Ba2AgScO4 in P4/mmm, #123 was studied in r²SCAN, where its isochoric heat capacity (50 K) equals 52.0 J/(mol K), its isochoric heat capacity (100 K) equals 100.8 J/(mol K), its isochoric heat capacity (200 K) equals 149.6 J/(mol K), its isochoric heat capacity (298 K) equals 171.2 J/(mol K), its isochoric heat capacity (600 K) equals 191.2 J/(mol K) and its isochoric heat capacity (1000 K) equals 196.0 J/(mol K).

SmCoSi in P4/nmm, #129 (3 GPa) was studied in PBEsol+DMFT, where its electronic heat capacity coefficient γ equals 7.566 mJ/(mol K²).

LaAgIn2 in Cmcm, #63 was studied in r²SCAN, where its energy above hull equals 16 meV/atom, its cohesive energy equals 3.40 eV/atom, its states at Fermi level equals 0.56 per eV per atom, its unenhanced Sommerfeld coefficient equals 5.24 mJ/(mol K²) and its density equals 7.55 g/cm³.

Within r²SCAN, LaPd7Cu5 in Imm2, #44 is found to have an energy above hull of 1 meV/atom, a cohesive energy of 4.35 eV/atom, a states at Fermi level of 0.28 per eV per atom, an unenhanced Sommerfeld coefficient of 8.5 mJ/(mol K²) and a density of 10.28 g/cm³.

Within r²SCAN, ZrCrIn5 in P4/mmm, #123 is found to have an energy above hull of 77 meV/atom, a cohesive energy of 3.16 eV/atom, a states at Fermi level of 0.39 per eV per atom, an unenhanced Sommerfeld coefficient of 6.37 mJ/(mol K²) and a density of 7.59 g/cm³.

CaFeIn5 in P4/mmm was studied in r²SCAN, where its cohesive energy equals 2.87 eV/atom, its states at Fermi level equals 0.46 per eV per atom, its unenhanced Sommerfeld coefficient equals 7.56 mJ/(mol K²) and its density equals 6.75 g/cm³.

ZrNb3C4 in Pm-3m, #221 was studied in PBEsol+DMFT, where its electronic heat capacity coefficient γ equals 6.768 mJ/(mol K²).

Zr2Co2Ir in Immm, #71 was studied in r²SCAN, where its energy above hull equals 154 meV/atom, its cohesive energy equals 5.98 eV/atom, its states at Fermi level equals 0.76 per eV per atom, its unenhanced Sommerfeld coefficient equals 8.95 mJ/(mol K²), its density equals 10.39 g/cm³ and its formation energy with spin-orbit coupling equals -0.391 eV/atom.

Within PBEsol+DMFT, the (010) surface plane of ZrCoSi in P21/m, #11 (t_film = 5.7 Å) is found to have an electronic heat capacity coefficient γ of 7.056 mJ/(mol K²).

type-II clathrate silicon (Si) was studied in r²SCAN, where its vibrational entropy (50 K) equals 0.7 J/(mol K), its vibrational entropy (100 K) equals 3.9 J/(mol K), its vibrational entropy (200 K) equals 11.9 J/(mol K), its vibrational entropy (298 K) equals 19.1 J/(mol K), its vibrational entropy (600 K) equals 34.6 J/(mol K) and its vibrational entropy (1000 K) equals 46.8 J/(mol K). In experiments on Si (cubic, Fd-3m), the standard entropy is 4.5 cal/(mol K).

LaAu2Sn2 in P21/m, #11 was studied in r²SCAN, where its energy above hull equals 0.0 meV/atom, its cohesive energy equals 4.13 eV/atom, its states at Fermi level equals 0.37 per eV per atom, its unenhanced Sommerfeld coefficient equals 4.40 mJ/(mol K²), its density equals 10.44 g/cm³ and its formation energy with spin-orbit coupling equals -0.684 eV/atom.

CsUCl4 in C2/c was studied in r2SCAN+U, where its vibrational entropy (50 K) equals 49.2 J/(mol K), its vibrational entropy (100 K) equals 111.6 J/(mol K), its vibrational entropy (200 K) equals 199.2 J/(mol K), its vibrational entropy (298 K) equals 256.2 J/(mol K), its vibrational entropy (600 K) equals 358.2 J/(mol K) and its vibrational entropy (1000 K) equals 434.4 J/(mol K).

Within r²SCAN, BaSr4InAl5 in P-6m2, #187 is found to have an energy above hull of 17 meV/atom, a cohesive energy of 3.02 eV/atom, a states at Fermi level of 0.59 per eV per atom, an unenhanced Sommerfeld coefficient of 15.4 mJ/(mol K²) and a density of 3.69 g/cm³.

Zr2RuPt3Si4 in P-4m2, #115 (5 GPa) was studied in PBEsol+DMFT, where its electronic heat capacity coefficient γ equals 7.90 mJ/(mol K²).

hexagonal delafossite copper scandium oxide (CuScO2) was studied in r²SCAN, where its isochoric heat capacity (50 K) equals 16.0 J/(mol K), its isochoric heat capacity (100 K) equals 34.4 J/(mol K), its isochoric heat capacity (200 K) equals 62.8 J/(mol K), its isochoric heat capacity (298 K) equals 78.0 J/(mol K), its isochoric heat capacity (600 K) equals 93.2 J/(mol K) and its isochoric heat capacity (1000 K) equals 97.2 J/(mol K).

Within PBEsol+DMFT, RuAl2 in I4/mmm, #139 (under uniaxial strain of -2.25% in the [110] direction) is found to have an electronic heat capacity coefficient γ of 0.537 mJ/(mol K²).

antiperovskite Sc3InC in Pm-3m, #221 was studied in r2SCAN, quasi-harmonic to first order, at constant pressure, with the electrons' part, if any, where its heat capacity at constant pressure at 300 K by r2SCAN equals 110.0 J/(mol K).

Within r²SCAN, Hf8Si in I4/mmm, #139 is found to have an energy above hull of 174 meV/atom, a cohesive energy of 6.26 eV/atom, a states at Fermi level of 0.92 per eV per atom, an unenhanced Sommerfeld coefficient of 19.62 mJ/(mol K²), a density of 12.85 g/cm³ and a formation energy with spin-orbit coupling of -0.089 eV/atom.

CuGe13Si17P in Pm, #6 was studied in r²SCAN, where its energy above hull equals 58 meV/atom, its cohesive energy equals 4.24 eV/atom, its states at Fermi level equals 0.09 per eV per atom, its unenhanced Sommerfeld coefficient equals 6.7 mJ/(mol K²) and its density equals 3.76 g/cm³.

Within r²SCAN, Na3Li2UO6 in C2/m is found to have an energy above hull of 73 meV/atom, a cohesive energy of 4.74 eV/atom, a states at Fermi level of 0.46 per eV per atom, an unenhanced Sommerfeld coefficient of 13.0 mJ/(mol K²), a density of 5.03 g/cm³ and a formation energy with spin-orbit coupling of -2.375 eV/atom.

RuCoSi in P4/nmm, #129 (under biaxial strain of +3% in the (001) plane) was studied in PBEsol+DMFT, where its electronic heat capacity coefficient γ equals 14.814 mJ/(mol K²).

Within PBEsol+DMFT, Ni5As2 in Ibam, #72 is found to have an electronic heat capacity coefficient γ of 13.839 mJ/(mol K²).

Within r²SCAN, Y2Nb2C3 in C2/m is found to have an energy above hull of 5 meV/atom, a cohesive energy of 6.85 eV/atom, a states at Fermi level of 0.42 per eV per atom, an unenhanced Sommerfeld coefficient of 6.93 mJ/(mol K²) and a density of 6.04 g/cm³.

θ-Al2Cu in I4/mcm was studied in r²SCAN, where its lowest optical phonon at the zone centre (negative if imaginary) equals 148.8 cm⁻¹, its mean linear thermal expansion coefficient at 300 K equals 14.40 10⁻⁶/K, its thermal expansion coefficient across the c axis at 300 K equals 11.45 10⁻⁶/K, its thermal expansion coefficient along the c axis at 300 K equals 20.31 10⁻⁶/K, its mean Grüneisen parameter at 300 K equals 1.861 and its heat capacity at constant pressure at 300 K equals 70.50 J/(mol K). In experiments on it, the linear thermal expansion coefficient is 16.1 10⁻⁶/K and the heat capacity is 73.56 J/(mol K) (290 to 373 K, mean over 17-100 C).

TaPd in P4/nmm, #129 was studied in PBEsol+DMFT, where its electronic heat capacity coefficient γ equals 2.248 mJ/(mol K²).

Within r²SCAN, Al5As3S3 in Pmm2, #25 is found to have a vibrational entropy (50 K) of 24 J/(mol K), a vibrational entropy (100 K) of 81 J/(mol K), a vibrational entropy (200 K) of 192 J/(mol K), a vibrational entropy (298 K) of 280 J/(mol K), a vibrational entropy (600 K) of 458 J/(mol K) and a vibrational entropy (1000 K) of 594 J/(mol K).

VWRhIr in I-4m2, #119 was studied in r²SCAN, where its energy above hull equals 39 meV/atom, its cohesive energy equals 6.66 eV/atom, its states at Fermi level equals 0.73 per eV per atom, its unenhanced Sommerfeld coefficient equals 6.92 mJ/(mol K²), its density equals 15.55 g/cm³ and its formation energy with spin-orbit coupling equals -0.359 eV/atom.

Hf4TlInC2 in P-6m2, #187 was studied in r²SCAN, where its energy above hull equals 0.0 meV/atom, its cohesive energy equals 6.42 eV/atom, its states at Fermi level equals 0.23 per eV per atom, its unenhanced Sommerfeld coefficient equals 4.32 mJ/(mol K²), its density equals 12.42 g/cm³ and its formation energy with spin-orbit coupling equals -0.785 eV/atom.

Within PBEsol+DMFT, the (001) surface plane of CaNi4Si6 in I-42m, #121 (t_film = 8.4 Å) is found to have an electronic heat capacity coefficient γ of 8.73 mJ/(mol K²).

Within PBEsol+DMFT, Mn2ZnC in P63/mmc, #194 is found to have an electronic heat capacity coefficient γ of 71.84 mJ/(mol K²).

NbNi4P2 in P42/mnm was studied in PBEsol+DMFT, where its electronic heat capacity coefficient γ equals 13.230 mJ/(mol K²).

The (100) surface of MnCu4S5 in I-4 (8.1 Å film) was studied in PBEsol+DMFT, where its electronic heat capacity coefficient γ equals 18.51 mJ/(mol K²).